Formula	Symmetry	Case	Theory	Calculated band gap [eV]
Ge8Se7S	P-1	start: r²SCAN	GW (G₀W₀@r2SCAN)	1.60